[r²SCAN] CsBaCO3F (P-6m2): cell volume V = 138.5 Å³, number of formula units Z = 1
[HSEsol] tetragonal Pt4Ti3 (I4/mmm, No. 139): cell volume V = 216.4 Å³, number of atoms in the cell = 14, volume per atom = 15.45 Å³
[r²SCAN] orthorhombic AlCs2GaH4 (Pmc2_1, No. 26): cell volume V = 369.6 Å³, number of atoms in the cell = 16
[rVV10] triclinic BiP4Sb3Se4 (P1, No. 1): cell volume V (12 atoms) = 348.2 Å³, volume per atom = 29.02 Å³
[PBEsol] trigonal Na2S2Sr (P-3m1, No. 164): cell volume V (5 atoms) = 121.1 Å³, volume per atom = 24.21 Å³
[r²SCAN] trigonal Cu5PdSn6 (P-3m1, No. 164): cell volume V = 226.0 Å³, number of formula units Z = 1, volume per atom = 18.84 Å³
[r²SCAN] Sn4SeSTe2 (Pm): cell volume V = 245.7 Å³, number of formula units Z = 1
[PBEsol] orthorhombic Ba3H10Rh2Sr (Pmm2, No. 25): cell volume V = 241.9 Å³, number of formula units Z = 1, volume per atom = 15.12 Å³
[PET-OMAD-S (machine-learned potential)] orthorhombic Ta3W2 (Fmmm, No. 69): cell volume V (Z = 4) = 336.3 Å³
[r²SCAN] AlNbPt2 (P4/mmm): cell volume V = 60.90 Å³, number of atoms in the cell = 4
[WC] rhombohedral Al2N7Sc5 (R-3m, No. 166): cell volume V (hexagonal axes) = 437.7 Å³, number of atoms in the cell = 42, volume per atom = 10.42 Å³
[PET-MAD-S 1.6 (machine-learned potential)] tetragonal ordered CdTe0.5Se0.5 (P-4m2, No. 115): cell volume V = 128.0 Å³, number of atoms in the cell = 4, volume per atom = 32.01 Å³